DFT results

r2SCAN predicts that a dilute Cu solute in Zn<sub>3</sub>Ca<sub>5</sub> [I4/mcm] (remark: it replaces Zn; with a chemical potential of -0.51 eV for the replaced atom) has a solution energy E<sub>sol</sub> (elemental solute reference) of -0.21 eV.
r2SCAN+rVV10 shifted to the HSE06 gap predicts that Tl2CaO2 [R-3m] has a calculated absorption threshold measured from the band-gap energy of 0.13 eV, a direct-transition absorption onset at α = 10 × 10⁴ cm⁻¹ of 2.93 eV, a direct-transition absorption coefficient α(589 nm) of 0.00 per μm and a maximum theoretical PV efficiency for a 0.5-micrometer-thick absorber (direct absorption only) of 13.1 %.
r2SCAN gives Pd<sub>5</sub>RhCa<sub>6</sub> [Cmmm] a CIE L* of 84, an a* of 1, a CIELAB b* of 12 and a CIELAB chroma of 12.
r2SCAN gives MgY<sub>2</sub>LaC [P4/mmm] an electric field gradient V<sub>zz</sub> at Mg of -1.01 ×10²¹ V/m², a η<sub>Q</sub>(Mg) of 0.00, an absolute value of eQV_zz/h at the magnesium nucleus of 4.88 MHz, a highest NQR transition frequency for Mg of 1.46 MHz, an electric field gradient V<sub>zz</sub> at C of -0.07 ×10²¹ V/m² and a η<sub>Q</sub>(C) of 0.00.
r2SCAN gives Ga<sub>4</sub>Au<sub>3</sub>Sr<sub>2</sub>Sb [P-4m2] an absolute value of eQV_zz/h at the antimony nucleus of 308 MHz and a highest NQR transition frequency for Sb of 92.4 MHz.
r2SCAN+rVV10 with dielectric-dependent hybrid r2SCAN band edges gives P-4m2 AlInP2(112) [zincblende (110)] on I-42d ZnSnP2(110), fit 2 (remark: not checked against measurements) a valence band step from the substrate to the film of -0.37 eV and a conduction band step from the substrate to the film of 0.22 eV.
diffusion Monte Carlo on cohesion (with LDA's fixed nodes) gives SrMg2N2 [P-3m1] a DMC cohesive energy of 3.71 eV atom⁻¹.
r2SCAN + spin-orbit coupling predicts that electrons in Ga<sub>5</sub>As<sub>3</sub>S<sub>3</sub> [Pmm2] has a max. power factor/τ (Seebeck magnitude ≥ 100 μV/K, T = 300 K) of 2.6 ×10¹⁰ W/(m K² s), a max. power factor/τ (Seebeck magnitude ≥ 100 μV/K, T = 600 K) of 11 ×10¹⁰ W/(m K² s) and a max. power factor/τ (Seebeck magnitude ≥ 100 μV/K, T = 900 K) of 26 ×10¹⁰ W/(m K² s).
r2SCAN predicts that SnAu<sub>2</sub>Cu<sub>2</sub> [P4/mbm] has an electric field gradient V<sub>zz</sub> at Cu of 2.87 ×10²¹ V/m², a η<sub>Q</sub>(Cu) of 0.10, an absolute value of eQV_zz/h at the copper nucleus of 15.3 MHz, a highest NQR transition frequency for Cu of 7.65 MHz, an electric field gradient V<sub>zz</sub> at Sn of 14.2 ×10²¹ V/m² and a η<sub>Q</sub>(Sn) of 0.00.
r2SCAN predicts that Al<sub>3</sub>Ni<sub>2</sub>Fe [P4/mmm] has a bulk elastic modulus of 158 GPa.
AMSET without the carriers' screening of phonons (r2SCAN's bands fitted to HSE06's, with spin-orbit coupling) gives CaPo [P6<sub>3</sub>/mmc] (temperature: 900, bands: hse06, carriers: electrons, doping: 19) an electron mobility at 900 K (AMSET) of 14 cm²/(V s), a second-best-axis μ<sub>n</sub> at 900 K computed with AMSET of 17 cm²/(V s), a relative contribution of polar optical phonons to electron scattering in the pure crystal at 900 K of 97 %, a 1/τ<sub>POP</sub> (electrons, pure crystal, 900 K) of 267.4 per ps, a μ<sub>e</sub> (n = 10¹⁹ cm⁻³, 900 K, AMSET) of 14 cm²/(V s) and an electrical conductivity σ calculated with AMSET for 10¹⁹ cm⁻³ electron doping at 900 K of 22 S/cm.
r2SCAN shifted to the HSE06 gap gives PtK<sub>2</sub>O<sub>2</sub> [Immm] a refractive index in the long-wavelength limit of 1.98, a high-frequency relative permittivity of 3.93, an index of refraction n for 589 nm light of 2.03, a Δn(λ → ∞) of 0.215, a 589 nm birefringence of 0.242 and a constringence of 29.